Simulation summary

* alpha-Al2O3 (R-3c), La on Al's site next to a vacancy of O: DFT (r2SCAN) complex binding energy for La_Al⁰ + V_O²⁺ -> (La_Al-V_O)²⁺ (isolated defects minus complex) 2.73 eV, complex binding energy for La_Al⁰ + V_O⁺ -> (La_Al-V_O)⁺ (isolated defects minus complex) 1.99 eV, complex binding energy for La_Al⁰ + V_O⁰ -> (La_Al-V_O)⁰ (isolated defects minus complex) 1.29 eV, complex binding energy for La_Al⁰ + V_O⁻ -> (La_Al-V_O)⁻ (isolated defects minus complex) 2.27 eV, complex binding energy for La_Al⁰ + V_O²⁻ -> (La_Al-V_O)²⁻ (isolated defects minus complex) 2.29 eV
* bixbyite indium oxide (Ia3̄), Hf-for-In substitution next to a C-for-O substitution: DFT (r2SCAN) (remark: C_O–Hf_In(+7) may not be converged; C_O(+6) may not be converged) complex binding energy for C_O⁶⁺ + Hf_In⁺ -> (C_O-Hf_In)⁷⁺ (isolated defects minus complex) -2.18 eV